Calculated properties

Within SCAN, ZnTlN$_3$O$_6$ (R3, #146) (remark: doubtful) is found to have a m$_e$* of 3.68 m₀.
Rb3ScSi2O7 (P63/mmc) was studied in DFT (r2SCAN), where its m$_e$* equals 0.66 m₀.
Within r2SCAN+U, MgMn$_2$Ge$_4$O$_{12}$ (C2, #5) is found to have a m$_e$* of 1.20 m₀.
Within HSE06 with spin–orbit coupling, cubic TiS$_2$ (Fd$\bar{3}$m, #227) is found to have a m$_e$* of 0.31 m₀. In the lab, TiS2 (C6 (CdI2 type), P-3m1) shows an electron mass of 1.5 m_e (9e+20 carriers per cm³, 298 K, n-type, slightly Ti-rich).
Within r2SCAN+U, Pb$_2$NiNpO$_8$ (Cmmm, #65) is found to have a m$_e$* of 1.60 m₀.
Within rev-vdW-DF2, massicot (PbO) (at 3 GPa) is found to have a m$_e$* of 0.26 m₀.
Within DFT (PBEsol), Ca$_2$NbN$_3$ (C2/c, #15) (remark: doubtful) is found to have a m$_e$* of 1.07 m₀.
ZrSi$_2$O$_6$ (P$\bar{3}$1m, #162) was studied in OFR2, where its m$_e$* equals 1.04 m₀.
Within DFT (r2SCAN), Cs$_3$RbV$_2$O$_7$ (C2/m, #12) is found to have a m$_e$* of 9.50 m₀.
Within r2SCAN+rVV10, SnGe2S6 (C2/c) is found to have a m$_e$* of 0.59 m₀.
CrV(PO4)2 (P1) was studied in r2SCAN+U, where its m$_e$* equals 18.00 m₀.
Tl$_3$CrSe$_3$ (P2$_1$/m, #11) was studied in r2SCAN+rVV10, where its m$_e$* equals 0.27 m₀.
Within DFT (r2SCAN), InMnI3 (C2/m) (remark: not the ground state) is found to have a m$_e$* of 2.07 m₀.
FrAgNpSe$_3$ (Cmcm, #63) was studied in r2SCAN+rVV10, where its m$_e$* equals 4.70 m₀.
Within DFT (PBEsol), Mg$_2$AlNbO$_6$ (Fm$\bar{3}$m, #225) is found to have a m$_e$* of 0.31 m₀.
Within DFT (r2SCAN), Rb2PaTaO6 (P4mm, no. 99) is found to have a m$_e$* of 25.00 m₀.